compound & space group & functional & remark & result \\
\hline
CaMg₂Sb₂ (calcium magnesium antimonide) & P3̄m1, no. 164 & r2SCAN+D4 & - & unit cell volume 140.6 Å³; number of formula units Z 1; volume per atom 28.12 Å³ \\
HfTe2 & P-3m1 & PBE+D3(BJ) & doubtful & conventional cell volume 85.65 Å³; number of atoms in the cell 3; volume per atom 28.55 Å³ \\